DFT results

1. Ti4Pd3PtGe4 (P-43m): DFT-PBEsol energy of formation -0.72 eV per atom
2. Rb2Pb4O7 (P-1), (001) slab, Pb-terminated, with Pb and O beneath, from the bulk band edges: DFT-r2SCAN surface electron affinity 4.21 eV
3. La6As3P2S (C2/m): r2SCAN+rVV10 elastic constant (C44) 73.0 GPa, elastic constant (C55) 39.2 GPa, elastic constant (C66) 35.7 GPa, elastic constant (C15) 17.6 GPa, elastic constant (C25) -9.2 GPa, elastic constant (C35) -7.5 GPa
4. C16H12FeN6S4 (P21/c): r2SCAN+rVV10 mean phonon frequency (Fe) 173 cm-1, mean phonon frequency (C) 825 cm-1, mean phonon frequency (N) 627 cm-1, mean phonon frequency (H) 1678 cm-1, mean phonon frequency (S) 233 cm-1